First-principles data

TiMnSi in P-62m by r2SCAN + SOC → magnetocrystalline anisotropy energy 0.028 meV per magnetic atom, μ₀H_a 0.39 T, magnetic hardness parameter κ 0.54, upper limit of the energy product 90 kJ/m³, spin magnetisation 0.67 T
ScTi3Fe8 in R3m by r2SCAN + SOC → magnetocrystalline anisotropy energy 0.0003 meV per magnetic atom, spin magnetisation 0.97 T
MnAgS2 in C2/m by r2SCAN + SOC → magnetocrystalline anisotropy energy 0.16 meV per magnetic atom